Simulation summary

At the r²SCAN level, CaAgSF [P4/nmm, #129] shows a hole mass (in the ab plane) of 0.86 m_e.

According to vdW-DF3-opt1, ZrAgGa$_{2}$ [P4/mmm, #123] (at 6 GPa) has a density of states within about 0.2 eV of the Fermi level of 0.346 states/eV per atom and a mean Fermi velocity of 6.373 10⁵ m/s.

According to r²SCAN, SrCu$_{2}$Au$_{3}$ [P6/mmm, #191] has a mean Bader basin volume (Sr) of 18.8 Å³, a mean Bader basin volume (Cu) of 13.7 Å³ and a mean Bader basin volume (Au) of 22.8 Å³.

At the HSE06 level, interstitial Cd in Cd3ZnSe4 [P-43m] (remark: further charges may be stable) shows a transition level above valence band (+2/+1) of 1.63 eV, a transition level below conduction band (+2/+1) of 0.07 eV, a transition level above valence band (+1/0) of 1.68 eV and a transition level below conduction band (+1/0) of 0.02 eV.